First-principles data

TlTeF5 (Pnma, #62) | r2SCAN+SOC | valence spin splitting: 0.00 meV | valence spin splitting coefficient α: 0.00 eV Å | conduction spin splitting: 0.00 meV | conduction spin splitting coefficient α: 0.00 eV Å
Cs5SiP3 (Pnma, #62) | r2SCAN+SOC | valence spin splitting: 0.00 meV | valence spin splitting coefficient α: 0.00 eV Å | conduction spin splitting: 0.00 meV | conduction spin splitting coefficient α: 0.00 eV Å
KBaHgAs (F-43m, #216) | r2SCAN+SOC | valence spin splitting: 6 meV | valence spin splitting coefficient α: 0.23 eV Å | conduction spin splitting: 9 meV
Ba2YAuO6 (Fm-3m, #225) | r2SCAN+SOC | valence spin splitting: 0.00 meV | valence spin splitting coefficient α: 0.00 eV Å | conduction spin splitting: 0.00 meV | conduction spin splitting coefficient α: 0.00 eV Å
CaBiGaO5 (C2/c) | r2SCAN+SOC | valence spin splitting: 0.00 meV | valence spin splitting coefficient α: 0.00 eV Å | conduction spin splitting: 0.00 meV | conduction spin splitting coefficient α: 0.00 eV Å
Ag2UO2F4 (C2/m) | r2SCAN+SOC | valence spin splitting: 0.00 meV | valence spin splitting coefficient α: 0.00 eV Å | conduction spin splitting: 0.00 meV | conduction spin splitting coefficient α: 0.00 eV Å
C40H32N2O2 (C2, #5) | r2SCAN+SOC | valence spin splitting: 0.00 meV | conduction spin splitting: 0.00 meV
BaSrMgTe3 (Pnma, #62) | r2SCAN+SOC | valence spin splitting: 0.00 meV | valence spin splitting coefficient α: 0.00 eV Å | conduction spin splitting: 0.00 meV | conduction spin splitting coefficient α: 0.00 eV Å
ScNb3Se6 (P63/mcm, #193) | r2SCAN+SOC | valence spin splitting: 0.00 meV | valence spin splitting coefficient α: 0.00 eV Å | conduction spin splitting: 0.00 meV | conduction spin splitting coefficient α: 0.00 eV Å
Sr3Sn2As4 (P21/c, #14) | r2SCAN+SOC | valence spin splitting: 0.00 meV | valence spin splitting coefficient α: 0.00 eV Å | conduction spin splitting: 0.00 meV | conduction spin splitting coefficient α: 0.00 eV Å
BiAsO4 (Cmcm) | r2SCAN+SOC | valence spin splitting: 0.00 meV | valence spin splitting coefficient α: 0.00 eV Å | conduction spin splitting: 0.00 meV | conduction spin splitting coefficient α: 0.00 eV Å
K4RhIr3S8 (R-3m, #166) | r2SCAN+SOC | valence spin splitting: 0.00 meV | valence spin splitting coefficient α: 0.00 eV Å | conduction spin splitting: 0.00 meV | conduction spin splitting coefficient α: 0.00 eV Å
C10H8ClNO (P-1, #2) | r2SCAN+SOC | valence spin splitting: 0.00 meV | valence spin splitting coefficient α: 0.00 eV Å | conduction spin splitting: 0.00 meV | conduction spin splitting coefficient α: 0.00 eV Å
LiBaBiS3 (P21/m, #11) | r2SCAN+SOC | valence spin splitting: 0.00 meV | valence spin splitting coefficient α: 0.00 eV Å | conduction spin splitting: 0.00 meV | conduction spin splitting coefficient α: 0.00 eV Å
InBO2 (P41, #76) | r2SCAN+SOC | valence spin splitting: 0.00 meV | conduction spin splitting: 0.00 meV | conduction spin splitting coefficient α: 0.06 eV Å
CaP2O6 (P21/c) | r2SCAN+SOC | valence spin splitting: 0.00 meV | valence spin splitting coefficient α: 0.00 eV Å | conduction spin splitting: 0.00 meV | conduction spin splitting coefficient α: 0.00 eV Å
K2AtBr5 (P-1, #2) | r2SCAN+SOC | valence spin splitting: 0.00 meV | valence spin splitting coefficient α: 0.00 eV Å | conduction spin splitting: 0.00 meV | conduction spin splitting coefficient α: 0.00 eV Å
CoPaTe2 (P1, #1) | r2SCAN+SOC | valence spin splitting: 220 meV | valence spin splitting coefficient α: 0.98 eV Å | conduction spin splitting: 100 meV
Bi14WO24 (P1) | r2SCAN+SOC | valence spin splitting: 51 meV | conduction spin splitting: 18 meV | conduction spin splitting coefficient α: 0.20 eV Å
SrLa2SnN4 (Cmcm, #63) | r2SCAN+SOC | valence spin splitting: 0.00 meV | valence spin splitting coefficient α: 0.00 eV Å | conduction spin splitting: 0.00 meV | conduction spin splitting coefficient α: 0.00 eV Å
AgCuIn2Se4 (I-4, #82) | r2SCAN+SOC | valence spin splitting: 0.00 meV | valence spin splitting coefficient α: 0.11 eV Å | conduction spin splitting: 1 meV | conduction spin splitting coefficient α: 0.31 eV Å
YAlTeO6 (P-31c, #163) | r2SCAN+SOC | valence spin splitting: 0.00 meV | valence spin splitting coefficient α: 0.00 eV Å | conduction spin splitting: 0.00 meV | conduction spin splitting coefficient α: 0.00 eV Å
Sr4PbCeO8 (P2/m, #10) | r2SCAN+SOC | valence spin splitting: 0.00 meV | valence spin splitting coefficient α: 0.00 eV Å | conduction spin splitting: 0.00 meV | conduction spin splitting coefficient α: 0.00 eV Å
La9In5S21 (R3, #146) | r2SCAN+SOC | valence spin splitting: 7 meV | valence spin splitting coefficient α: 0.13 eV Å | conduction spin splitting: 3 meV